First-principles data

Task: estimate the r2SCAN+rVV10 result for KOsO2F2 [P4/mbm].
Answer: density 5.72 g/cm³, energy above competing phases 0 meV/atom, cohesive energy 4.81 eV/atom and states at Fermi level 0.24 per eV per atom

Q: What does r2SCAN+rVV10 give for Cs2K4BiP [P4/mmm]?
A: The density is 3.75 g/cm³, the energy above competing phases is 16 meV/atom and the cohesive energy is 1.86 eV/atom.

Task: estimate the DFT (r2SCAN) result for trigonal Th3C2As [P-3m1].
Answer: density 10.06 g/cm³, energy above competing phases -6 meV/atom, cohesive energy 6.81 eV/atom and states at Fermi level 0.27 per eV per atom

Task: estimate the r2SCAN+rVV10 result for orthorhombic Rb2Te2 [Pbam].
Answer: density 4.58 g/cm³, energy above competing phases -26 meV/atom and cohesive energy 2.70 eV/atom